Calculated properties

- CdInPS (P3m1), temperature: 300: Boltzmann equation in PET-MAD, on a structure that the potential relaxed and DFT didn't average lattice thermal conductivity at 300 K from the Boltzmann transport equation with a machine-learned potential 14.18 W/(m·K), κ_L along the highest-κ_L direction (BTE, MLIP, 300 K) 15.80 W/(m·K), smallest principal value of the MLIP-based BTE lattice thermal conductivity tensor at 300 K 10.95 W/(m·K), max-to-min anisotropy ratio of the phonon thermal conductivity at 300 K from BTE calculations with a machine-learned force field 1.44, average isotopically pure lattice thermal conductivity at 300 K (BTE, machine-learning potential) 14.67 W/(m·K), mean ratio of phonon linewidth to phonon frequency at 300 K from the Boltzmann equation with MLIP force constants 0.73 %